Within GGA-PBEsol, monoclinic AuAsTe4 (C2/m) is found to have a shortest distance from Au to its first shell of neighbours of 2.808 Å and a longest distance from Au to its first shell of neighbours of 2.843 Å.